C18H20Au2N8 [P-1] | r2SCAN+rVV10 | energy above the ground-state hull 196 meV/atom | E$_{coh}$ per atom 4.83 eV/atom | mass density 2.63 g/cm³ | formation enthalpy with spin-orbit coupling -0.010 eV/atom
GdGaF6 [R-3] | DFT (r2SCAN) | energy above the ground-state hull 56 meV/atom | E$_{coh}$ per atom 5.12 eV/atom | mass density 4.67 g/cm³
Zr3O3N2 [Cmcm] | DFT (r2SCAN) | energy above the ground-state hull 7 meV/atom | E$_{coh}$ per atom 7.30 eV/atom | mass density 5.06 g/cm³
FrTlSb [C2/m, no. 12] | r2SCAN+rVV10 | energy above the ground-state hull 25 meV/atom | mass density 7.01 g/cm³ | formation enthalpy with spin-orbit coupling -0.352 eV/atom